First-principles data

r2SCAN+rVV10 gives La4SnS3 (space group I4/mmm) a La 5d projected DOS at the Fermi level (states/eV per La atom) of 0.53, a La 4f projected DOS at the Fermi level (states/eV per La atom) of 0.12, a Sn 5s projected DOS at the Fermi level (states/eV per Sn atom) of 0.005, a Sn 5p projected DOS at the Fermi level (states/eV per Sn atom) of 0.27 and a S 3p projected DOS at the Fermi level (states/eV per S atom) of 0.043.

r2SCAN+rVV10 gives LiBa$_{2}$Pd$_{4}$Bi$_{3}$ (space group P$\bar{4}$m2) a Ba 5d projected DOS at the Fermi level (states/eV per Ba atom) of 0.45, a Pd 4d projected DOS at the Fermi level (states/eV per Pd atom) of 0.30, a Bi 6s projected DOS at the Fermi level (states/eV per Bi atom) of 0.024 and a Bi 6p projected DOS at the Fermi level (states/eV per Bi atom) of 0.59.